Computed values

| Formula | Symmetry | Functional | Result |
|---|---|---|---|
| Fe2Co3Al | P-3m1 | r2SCAN | unit cell volume 68.40 Å³; number of formula units Z 1; volume per atom 11.40 Å³ |
| HgCd2MgS2Se2 | #6 | HSEsol+SOC | conventional cell volume 205.3 Å³; number of formula units Z 1 |